Calculated properties

r2SCAN+rVV10 predicts that stannite SnMgCu2S4 has a net magnetic moment μ of 0.00 μ_B/atom. DFT-r2SCAN predicts that Al3CoZr (Pnma) has a net magnetic moment μ of 0.00 μ_B/atom. r2SCAN+U predicts that RbCoS2O8 (C2/m) has a net magnetic moment μ of 0.00 μ_B/atom. SCAN+rVV10 predicts that CoTa (P4/nmm) (keeping the TaRh lattice) has a net magnetic moment μ of 0.70 μ_B/atom. DFT-r2SCAN predicts that LaSBr (Pbca) has a net magnetic moment μ of 0.00 μ_B/atom. revPBE+D3 predicts that VNaSi2O6 pyroxene (remark: in its own antiferromagnetic order) has a net magnetic moment μ of 0.00 μ_B/atom. DFT-r2SCAN gives RuNb2MgSe6 (C2/m) a net magnetic moment μ of 0.00 μ_B/atom. WC gives AgFeO2 (P63/mmc) (spins up-down-up-down) a net magnetic moment μ of 0.00 μ_B/atom. HSEsol gives AgGeSbSe3 (Cc) a net magnetic moment μ of 0.00 μ_B/atom. r2SCAN+U predicts that MgV8(PO4)12 (P1) has a net magnetic moment μ of 0.09 μ_B/atom. BEEF-vdW predicts that HfVSi2O7 (C2) (at 1.5 GPa) has a net magnetic moment μ of 0.27 μ_B/atom. rMS-RPBEl gives Al3Ni2U (P6/mmm) (remark: not the ground state) a net magnetic moment μ of 0.30 μ_B/atom.